With r2SCAN meta-GGA, we obtain for CdSe in P63/mmc a conventional cell volume of 93.13 Å³ and a number of atoms in the cell of 4.

With PET-OMat-S (machine-learned potential), we obtain for CdHgTe$_2$ in P3m1 a conventional cell volume (8 atoms) of 293.6 Å³ and a volume per atom of 36.70 Å³.

Calculations on Sr$_2$PtO$_3$ in Pmm2 with r²SCAN+rVV10 yield a conventional cell volume of 182.9 Å³ and a number of atoms in the cell of 12.

Calculations on Nb2Mo2AlC3 in P63/mmc with r2SCAN meta-GGA yield a conventional cell volume (16 atoms) of 199.5 Å³ and a volume per atom of 12.47 Å³.

With r2SCAN meta-GGA, we obtain for Ba$_4$TiIrO$_8$ in Cmmm a conventional cell volume (28 atoms) of 430.1 Å³ and a volume per atom of 15.36 Å³.

With MACE-MPA-0 (machine-learned potential), we obtain for Hg7S5SeTe in R3m a conventional cell volume (hexagonal axes, 42 atoms) of 980.6 Å³.

Calculations on double perovskite barium zinc tungstate with PET-OMAD-S+D3(BJ) (machine-learned potential) yield a conventional cell volume of 519.3 Å³ and a number of formula units Z of 4.

With DFT (PBEsol), we obtain for BaCaBiBr in R$\bar{3}$m a conventional cell volume (hexagonal axes, Z = 6) of 916.8 Å³.

With rev-vdW-DF2, we obtain for InGa$_2$Te$_2$Se in Cm a conventional cell volume (24 atoms) of 735.4 Å³ and a volume per atom of 30.64 Å³.

Calculations on TaB6 in P3m1 with r2SCAN meta-GGA yield a conventional cell volume of 539.3 Å³, a number of formula units Z of 9 and a volume per atom of 8.560 Å³.

Calculations on LiPdPtAs in P4/nmm with DFT (PBE) yield a conventional cell volume (Z = 2) of 117.7 Å³.

Calculations on Ba$_4$SeTe$_3$ in Cmmm with HSE06 hybrid DFT yield a conventional cell volume of 668.7 Å³ and a number of formula units Z of 2.

With BEEF-vdW, we obtain for NiSn in P63/mmc a conventional cell volume of 71.58 Å³, a number of formula units Z of 2 and a volume per atom of 17.89 Å³.

With DFT (PBEsol), we obtain for Ga2Al2Sb3As in Fmm2 a conventional cell volume of 873.5 Å³, a number of atoms in the cell of 32 and a volume per atom of 27.30 Å³.

Calculations on TlFeS$_2$ in I$\bar{4}$m2 with r2SCAN meta-GGA yield a conventional cell volume of 181.6 Å³ and a number of formula units Z of 2.

Calculations on TiPdAu$_2$ in Pmmn with MACE-MPA-0 (machine-learned potential) yield a conventional cell volume (Z = 2) of 132.0 Å³.

With MACE-MPA-0 (machine-learned potential), we obtain for ZrMoN$_2$ in P$\bar{6}$m2 a conventional cell volume (Z = 1) of 52.03 Å³.

With r²SCAN+U, we obtain for Cs$_3$Co$_2$Fe$_3$O$_{10}$ in C2 a conventional cell volume (72 atoms) of 1416 Å³.

Calculations on InGaSb$_2$ in P3m1 with DFT (PBE) yield a conventional cell volume of 133.0 Å³ and a number of atoms in the cell of 4.

With MACE-MPA-0 (machine-learned potential), we obtain for KCrS$_2$O$_8$ in P$\bar{3}$ a conventional cell volume of 171.4 Å³, a number of formula units Z of 1 and a volume per atom of 14.28 Å³.

Calculations on Os2Si3 in Pbcn with B3LYP yield a conventional cell volume of 576.0 Å³, a number of atoms in the cell of 40 and a volume per atom of 14.40 Å³.

With r2SCAN meta-GGA, we obtain for CaRhSi in P4/nmm a conventional cell volume of 117.2 Å³, a number of atoms in the cell of 6 and a volume per atom of 19.53 Å³.

With r2SCAN meta-GGA, we obtain for MgAl$_2$SiO$_6$ in R3 a conventional cell volume (hexagonal axes) of 255.3 Å³, a number of formula units Z of 3 and a volume per atom of 8.510 Å³.

With HSE06 hybrid DFT, we obtain for RaLa$_2$Sc$_2$O$_7$ in P4$_2$/mnm a conventional cell volume (48 atoms) of 706.6 Å³.

Calculations on GdNi2Ga3 in Cmcm with PBE+U yield a conventional cell volume of 391.4 Å³ and a number of atoms in the cell of 24.

With SG4, we obtain for PtHg2Zn3 in P4/mmm a conventional cell volume (Z = 1) of 99.81 Å³.

With HSE06 hybrid DFT, we obtain for CaGe$_2$O$_5$ in P$\bar{1}$ a conventional cell volume (Z = 2) of 182.7 Å³ and a volume per atom of 11.42 Å³.

With r2SCAN meta-GGA, we obtain for Mg$_2$Al$_4$ZrSiN$_8$ in P1 a conventional cell volume of 180.0 Å³ and a number of atoms in the cell of 16.

Calculations on PtRuGeSi in Pmc2$_1$ with DFT (PBE) yield a conventional cell volume (8 atoms) of 121.2 Å³.

With r2SCAN meta-GGA, we obtain for Ca$_4$LiSn$_2$ in R$\bar{3}$m a conventional cell volume (hexagonal axes) of 645.6 Å³ and a number of formula units Z of 3.

With HSE06 hybrid DFT, we obtain for Mg$_{23}$RuMo$_8$O$_{48}$ in P1 a conventional cell volume of 834.4 Å³ and a number of formula units Z of 1.

With r2SCAN meta-GGA, we obtain for TiTa$_4$Nb$_5$ in P4/mmm a conventional cell volume (10 atoms) of 179.5 Å³ and a volume per atom of 17.95 Å³.